When CaGd2O4 in Fd-3m is calculated with r²SCAN, the volume of the unit cell (56 atoms) is 922.3 Å³ and the volume per atom is 16.47 Å³.

We ran LAK on KV4O10 in Cmcm and found that its unit-cell volume is 802.2 Å³, its number of formula units Z is 4 and its volume per atom is 13.37 Å³.

When TiSiC2 in R3m is calculated with WC, the volume of the unit cell (hexagonal axes, 12 atoms) is 141.3 Å³.

We ran PBEsol on Ni2PdSn in Cmcm and found that its cell volume is 217.1 Å³ and its number of atoms in the cell is 16.

We ran HSE06 on Gd7GaNbV7O32 in Cm and found that its unit cell volume (96 atoms) is 1292 Å³.

We ran PET-OMat-S+D3(BJ) (machine-learned potential) on SnS2 in Fd-3m and found that its volume of the conventional unit cell (48 atoms) is 1104 Å³.

We ran AM05 on Ag3Pt in Pm-3m and found that its volume of the conventional unit cell (4 atoms) is 64.85 Å³.

We ran rVV10 on NbNiTe5 in Cmcm and found that its unit cell volume is 773.8 Å³ and its number of atoms in the cell is 28.

We ran PBEsol on In6AlP3As4 in R3m and found that its unit cell volume (hexagonal axes) is 879.8 Å³ and its number of atoms in the cell is 42.

We ran PET-OMat-S (machine-learned potential) on RuAl in P4mm and found that its cell volume (8 atoms) is 110.3 Å³.

We ran r²SCAN on CoNi3Si8 in Pm-3m and found that its cell volume V is 153.2 Å³ and its number of atoms in the cell is 12.

We ran PBE on FeSbS4 in Cmmm and found that its cell volume (Z = 2) is 245.7 Å³.

When Mg2Ni3As in R-3m is calculated with optB88-vdW, the cell volume V (hexagonal axes) is 248.6 Å³, the number of atoms in the cell is 18 and the volume per atom is 13.81 Å³.

We ran r²SCAN on NiFe in Pm-3m and found that its volume of the unit cell is 22.93 Å³ and its number of formula units Z is 1.

We ran r²SCAN+U on PbMnCl6 in R-3 and found that its unit cell volume (hexagonal axes, 24 atoms) is 612.0 Å³.

We ran r²SCAN on Ca3Pt2Au in P4/mmm and found that its cell volume V (6 atoms) is 130.5 Å³.